DFT results

At the r²SCAN level, calcium hafnium sulfide in Pnma shows a percent change in lattice parameter a per 1% change in volume of 0.22, an axial strain ε$_b$ (%) at a volume strain of 1% of 0.33 and a percentage lattice strain Δc/c at 1% volume dilatation of 0.45.

According to r2SCAN+rVV10, Cd(H2PO4)2·2H2O in P21/c has a number of 4d electrons per cadmium atom in filled states of 10, a DOS-weighted average of E − E$_{VBM}$ over occupied Cd 4d states of -5.47 eV, a number of 1s electrons per hydrogen atom in filled states of 0.4, a DOS-weighted average of E − E$_{VBM}$ over occupied H 1s states of -7.05 eV, a number of 3p electrons per phosphorus atom in filled states of 1.1 and a DOS-weighted average of E − E$_{VBM}$ over occupied P 3p states of -5.20 eV.

According to HSE06, AuZn$_2$Ag in P4/mmm has an electronic DOS in a window of about ±0.2 eV centered on the Fermi energy of 0.194 states/eV per atom and a mean carrier speed at the Fermi energy of 16.37 10⁵ m/s.

According to r2SCAN+rVV10, La4RhPS2 in P2/m has an EFG V$_{zz}$ (Rh) of 8.08 ×10²¹ V/m², a η$_Q$(Rh) of 0.08, an EFG V$_{zz}$ (P) of 1.13 ×10²¹ V/m² and a η$_Q$(P) of 0.80.

According to r2SCAN+rVV10 with HSE06 band edges, a P-for-Si substitution in orthorhombic silicon(IV) selenide has a transition level ε(+1/0) measured from the VBM of 1.28 eV, a transition level ε(+1/0) measured down from the CBM of 1.34 eV, a transition level ε(0/−1) measured from the VBM of 1.60 eV and a transition level ε(0/−1) measured down from the CBM of 1.02 eV.

According to r²SCAN, Zr6NiAu2 in P-62m has an absorptive part of the interband relative permittivity at 0.5 eV of 98, an absorptive part of the interband relative permittivity at 0.75 eV of 64, an absorptive part of the interband relative permittivity at 1 eV of 41, an absorptive part of the interband relative permittivity at 1.25 eV of 30, an absorptive part of the interband relative permittivity at 1.5 eV of 27 and an absorptive part of the interband relative permittivity at 2 eV of 21.

At the r²SCAN level, Rb$_3$Li$_2$CuF$_9$ in P$\bar{3}$m1 shows a saturation magnetisation μ_0M_s of 0.055 T and a DOS spin polarization at E$_F$ of 100 %.

At the PET-MAD-S 1.6 (machine-learned potential) level, Y$_4$H$_{11}$F in Cm shows a formation energy per atom of -0.98 eV atom⁻¹.

According to r2SCAN+rVV10, C$_9$H$_{10}$CuN$_6$O in P$\bar{1}$ has an E_above_hull of 276 meV per atom, a cohesive energy E$_c$ of 4.77 eV atom⁻¹ and a crystallographic density D$_x$ of 1.83 g/cm3.

According to r²SCAN, RbCaI$_3$ in Pnma has a rigidity modulus of 7 GPa and a Young's modulus of 18 GPa.

According to HSE06, Cs$_2$AgCaBr$_5$ in Cmc2$_1$ has a calculated smallest direct band-gap energy E$_g$,dir of 4.18 eV and a calculated SOC-corrected band gap of 4.15 eV.

At the r2SCAN+rVV10 level, AlSb2Te2BrCl4 in C2/c shows a bulk elastic modulus of 23 GPa.